formula & symmetry & theory & remark & excess enthalpy over a mechanical mixture of R-3 MgPSe3 and R-3 MgAsSe3 [meV per atom] \\
\hline
AsMg2PSe6 & R3, No. 146 & mBEEF & doubtful: it includes the strain energy of another functional's geometry & 3.756 \\